With r2SCAN meta-GGA, we obtain for Th3SnC [Cmcm] an energy above hull (E<sub>hull</sub>) of 30 meV/atom, an E<sub>coh</sub> of 6.23 eV per atom, a DOS at E<sub>F</sub> of 0.74 per eV per atom, a Sommerfeld constant without mass enhancement of 8.70 mJ/(mol K²), a crystallographic density D<sub>x</sub> of 10.46 g cm⁻³ and a formation energy per atom including spin-orbit coupling of -0.505 eV per atom.
Calculations on monoclinic HfZrCoSi<sub>2</sub> [C2/m, no. 12] with r2SCAN meta-GGA yield an energy above hull (E<sub>hull</sub>) of 0.0 meV/atom, an E<sub>coh</sub> of 6.10 eV per atom, a DOS at E<sub>F</sub> of 0.36 per eV per atom, a Sommerfeld constant without mass enhancement of 4.20 mJ/(mol K²), a crystallographic density D<sub>x</sub> of 8.13 g cm⁻³ and a formation energy per atom including spin-orbit coupling of -0.877 eV per atom.
With r2SCAN meta-GGA, we obtain for monoclinic Ba<sub>3</sub>PdIn<sub>3</sub> [C2/m, no. 12] an energy above hull (E<sub>hull</sub>) of 44 meV/atom, an E<sub>coh</sub> of 3.07 eV per atom, a DOS at E<sub>F</sub> of 0.75 per eV per atom, a Sommerfeld constant without mass enhancement of 12.32 mJ/(mol K²) and a crystallographic density D<sub>x</sub> of 5.79 g cm⁻³.
Calculations on cubic Fe<sub>2</sub>RhSi [F-43m, no. 216] with r2SCAN meta-GGA yield an energy above hull (E<sub>hull</sub>) of 59 meV/atom, an E<sub>coh</sub> of 5.27 eV per atom, a DOS at E<sub>F</sub> of 0.37 per eV per atom, a Sommerfeld constant without mass enhancement of 3.52 mJ/(mol K²) and a crystallographic density D<sub>x</sub> of 8.39 g cm⁻³.